First-principles data

We ran PBEsol+DMFT on monoclinic Ru₂Ni [C2/m] and found that its Sommerfeld parameter γ is 13.161 mJ/(mol K²).

We ran PBEsol+DMFT on hexagonal Ni₃AuIn₂ [P6/mmm] and found that its Sommerfeld parameter γ is 15.510 mJ/(mol K²).

When tetragonal AuPd₂Sn [P4/mmm] (on the lattice of AuAg2Sn) is calculated with PBEsol+DMFT, the Sommerfeld parameter γ is 4.900 mJ/(mol K²).

We ran PBEsol+DMFT on Nb2RuCo3 [P63/mmc] and found that its Sommerfeld parameter γ is 48.918 mJ/(mol K²).

When monoclinic CoPdNi [C2/m] is calculated with PBEsol+DMFT, the Sommerfeld parameter γ is 87.33 mJ/(mol K²).

We ran PBEsol+DMFT on hexagonal CrRh₂ [P6₃/mmc] (+2% biaxial strain in the (11-20) plane, other dimensions held) and found that its Sommerfeld parameter γ is 7.803 mJ/(mol K²).

When hexagonal Co₄RhNi [P6̄m2] is calculated with PBEsol+DMFT, the Sommerfeld parameter γ is 88.44 mJ/(mol K²).

When triclinic VSnSe₄ [P1̄] is calculated with PBEsol+DMFT, the Sommerfeld parameter γ is 20.250 mJ/(mol K²).

When tetragonal CrNi₅ [P4/mmm] is calculated with PBEsol+DMFT, the Sommerfeld parameter γ is 52.800 mJ/(mol K²).

When cubic V₃Te [Pm3̄n] is calculated with PBEsol+DMFT, the Sommerfeld parameter γ is 8.240 mJ/(mol K²).

When hexagonal ZrCoGe [P6₃/mmc] is calculated with PBEsol+DMFT, the Sommerfeld parameter γ is 6.870 mJ/(mol K²).

When monoclinic VWS₄ [C2/m] is calculated with PBEsol+DMFT, the Sommerfeld parameter γ is 8.220 mJ/(mol K²).

When Sc4RhCu2Pb [R-3m] is calculated with PBEsol+DMFT, the Sommerfeld parameter γ is 16.120 mJ/(mol K²).

We ran PBEsol+DMFT on tetragonal MoIrNiZn [I4̄m2] and found that its Sommerfeld parameter γ is 10.732 mJ/(mol K²).

When trigonal TaTi₂O₆ [P3̄1m] (P-31m order with 67% unlike pairs) is calculated with PBEsol+DMFT, the Sommerfeld parameter γ is 23.040 mJ/(mol K²).

We ran PBEsol+DMFT on hexagonal ordered Mo₀.₅W₀.₅C [P6₃/mmc] and found that its Sommerfeld parameter γ is 1.156 mJ/(mol K²).

We ran PBEsol+DMFT on V2NiAs [P21/m] and found that its Sommerfeld parameter γ is 12.276 mJ/(mol K²).

We ran PBEsol+DMFT on TiSnTe6 [Pm] and found that its Sommerfeld parameter γ is 7.528 mJ/(mol K²).

We ran PBEsol+DMFT on triclinic La₁₈Ir₃Co₂Ni [P1̄] and found that its Sommerfeld parameter γ is 48.46 mJ/(mol K²).

We ran PBEsol+DMFT on cubic CuS [F4̄3m] and found that its Sommerfeld parameter γ is 3.446 mJ/(mol K²).

We ran PBEsol+DMFT on Ti3Ag3Ir2 [R-3m] and found that its Sommerfeld parameter γ is 21.704 mJ/(mol K²).

We ran PBEsol+DMFT on tetragonal TmFe₄Si₂(100) [P4₂/mnm] (6.9 Å film) and found that its Sommerfeld parameter γ is 127.19 mJ/(mol K²).

We ran PBEsol+DMFT on orthorhombic LuHf₂Ir₃Co₃In₃ [Imm2] (remark: not the ground state) and found that its Sommerfeld parameter γ is 76.67 mJ/(mol K²).

When β-MnB (+2% biaxial strain in the (100) plane, other dimensions held) is calculated with PBEsol+DMFT, the Sommerfeld parameter γ is 25.40 mJ/(mol K²). In the lab, unstrained MnB (Pnma) shows a Sommerfeld coefficient of 5.48 mJ/(mol K²).

We ran PBEsol+DMFT on orthorhombic CoNiInSb [Pmma] (-1.5% biaxial strain in the (100) plane) and found that its Sommerfeld parameter γ is 14.496 mJ/(mol K²).

When Cu3Pt3NiSn [Amm2] is calculated with PBEsol+DMFT, the Sommerfeld parameter γ is 13.600 mJ/(mol K²).

We ran PBEsol+DMFT on orthorhombic Fe₅Ir [Amm2] (+0.75% shear strain between [100] and [001]) and found that its Sommerfeld parameter γ is 26.868 mJ/(mol K²).

We ran PBEsol+DMFT on the (001) surface of Ti6C2O [P42/mnm] (9.2 Å film) and found that its Sommerfeld parameter γ is 20.349 mJ/(mol K²).

When tetragonal ZrNiCuSi₂(100) [I4̄m2] (3.7 Å film) is calculated with PBEsol+DMFT, the Sommerfeld parameter γ is 4.935 mJ/(mol K²).

When cubic Sc₂Ni₆B [Fm3̄m] is calculated with PBEsol+DMFT, the Sommerfeld parameter γ is 34.542 mJ/(mol K²).

When cubic NbSn [P2₁3] is calculated with PBEsol+DMFT, the Sommerfeld parameter γ is 2.656 mJ/(mol K²).

We ran PBEsol+DMFT on rhombohedral CoCu(112̄0) [R3̄m] (5.0 Å film) and found that its Sommerfeld parameter γ is 39.52 mJ/(mol K²).